{"compound": "RhVGe", "space_group": "No. 129", "method": "r²SCAN", "formation energy per atom [eV/atom]": -0.49}
{"compound": "AgIrRb2H6", "space_group": "No. 164", "method": "r²SCAN", "formation energy per atom [eV/atom]": -0.34}